Calculated properties

compound & space group & system & functional & result \\
\hline
Ba₂NiSbO₆ & Fm3̄m & - & r²SCAN+SOC & density of states N(E) averaged over approximately EF ± 0.2 eV 0.167 states/eV per atom \\
PtCoNi₂Si₂ & P4mm & on the lattice of PtPdNi2Si2 & DFT (PBEsol) & density of states N(E) averaged over approximately EF ± 0.2 eV 0.629 states/eV per atom; spin polarisation near the Fermi level -19.87 %; largest atomic spin magnetic moment 0.167 Bohr magnetons \\